First-principles data

We ran r²SCAN on Ca₃HfPt₄ in P4/mmm, tetragonal and found that its absorption cross section per unit volume of a small sphere in water from 400 to 700 nm is 32 μm²/μm³ and its absorption cross section per unit volume of a small sphere in water from 700 to 1350 nm is 3.4 μm²/μm³.